DFT results

Cd2Ag3 (space group Fdd2, No. 43)
functional: DFT-r2SCAN
r2SCAN resistivity of a square wire of width 8 nm at 300 K, including any spin-orbit correction: 17.6 micro-ohm cm
Drude relaxation time at 300 K (r2SCAN, with any spin-orbit correction): 16.1 fs
electrical resistivity due to phonon scattering at 77 K in the Ziman approximation, using r2SCAN with any correction for spin-orbit interaction: 1.26 micro-ohm cm
plasma frequency ωp (r²SCAN, with any spin-orbit correction): 7.23 eV
(1/ρ)(dρ/dT) of the phonon-limited resistivity at 300 K in r2SCAN with any SOC correction: 0.342 % per K
maximum-to-minimum directional resistivity ratio from r2SCAN with any spin-orbit coupling correction: 1.13

Sc3AsS2 (space group Immm), spin-orbit: if heavy
functional: DFT-r2SCAN
r2SCAN resistivity of a square wire of width 8 nm at 300 K, including any spin-orbit correction: 30.8 micro-ohm cm

Sc2SiS (space group Cmcm, No. 63)
functional: DFT-r2SCAN
r2SCAN resistivity of a square wire of width 8 nm at 300 K, including any spin-orbit correction: 42.3 micro-ohm cm
Drude relaxation time at 300 K (r2SCAN, with any spin-orbit correction): 13.7 fs
electrical resistivity due to phonon scattering at 77 K in the Ziman approximation, using r2SCAN with any correction for spin-orbit interaction: 4.08 micro-ohm cm
Drude plasma frequency calculated with r2SCAN: 3.03 eV
(1/ρ)(dρ/dT) of the phonon-limited resistivity at 300 K in r2SCAN with any SOC correction: 0.390 % per K
maximum-to-minimum directional resistivity ratio from r2SCAN with any spin-orbit coupling correction: 1.75

Sc4NaB4O2N (space group P-3m1, No. 164), spin-orbit: if heavy
functional: DFT-r2SCAN
r2SCAN resistivity of a square wire of width 8 nm at 300 K, including any spin-orbit correction: 61.3 micro-ohm cm

YGe2 (space group Cmmm)
functional: DFT-r2SCAN
r2SCAN resistivity of a square wire of width 8 nm at 300 K, including any spin-orbit correction: 64.9 micro-ohm cm
Drude relaxation time at 300 K (r2SCAN, with any spin-orbit correction): 6.4 fs
electrical resistivity due to phonon scattering at 77 K in the Ziman approximation, using r2SCAN with any correction for spin-orbit interaction: 11.68 micro-ohm cm
Drude plasma frequency calculated with r2SCAN: 3.64 eV
(1/ρ)(dρ/dT) of the phonon-limited resistivity at 300 K in r2SCAN with any SOC correction: 0.347 % per K
maximum-to-minimum directional resistivity ratio from r2SCAN with any spin-orbit coupling correction: 2.00